Computed values

tetragonal Fe₆VSi (#123) by r²SCAN with spin–orbit coupling → MAE density -0.25 MJ/m³, magnetocrystalline anisotropy (MCA) -0.021 meV per magnetic atom, spin part of the magnetisation 1.49 T
Ba2PtGe (R3m) by r²SCAN+rVV10 → occupation n_4p per Ge atom 3.6, occupied Ge 4p band center relative to the Fermi level -2.32 eV
layered boron nitride-type BN(0001)–Cu₃Au(111) interface by r²SCAN+rVV10 (remark: this method failed its lab check) → interface separation energy 0.47 J/m2, work of adhesion (capped at twice the metal surface energy) 0.47 J/m2, Young's contact angle 135 degrees
ZnNi2IrO6 (R3), at 600 K by r²SCAN+U → lattice thermal conductivity κ_L in the a direction 3.4 W m-1 K-1, κ_lat (b axis) 3.4 W m-1 K-1, lattice part of the thermal conductivity along c 3.3 W m-1 K-1
orthorhombic BiSr₄As (#63) by HSE06 hybrid DFT → formation energy per atom -0.90 eV/atom
hexagonal Al₃Cu₂La (#191) by r2SCAN meta-GGA → rigidity modulus 65.0 GPa, modulus of elasticity 160 GPa, Poisson's coefficient ν 0.23, calculated density 5.45 g/cm³, modulus of hydrostatic compression 98.3 GPa, universal anisotropy 0.14
Sc2ZnGeN4 (I-4) by r2SCAN meta-GGA → effective mass of electrons 1.27 m₀
orthorhombic Cu₂GeS₃ (#44), V(S) center, site 4d at 0 0.17 0.26, in the growth that favours it most by r²SCAN with HSE06 band edges (remark: further charges may be stable) → energy of formation for net charge 0 with the electron chemical potential at the VBM 1.10 eV